Calculated properties

Crystal & Functional & Remark & Electron injection barrier [eV] & Hole injection barrier [eV] \\
\hline
Ta(110) (Im-3m) on top of BaNiO3(11-20) (P63/mmc) & r2SCAN+rVV10 with HSE06 band edges & this method failed a lab check: a barrier's change between two metals on one substrate & 0.39 & 2.80 \\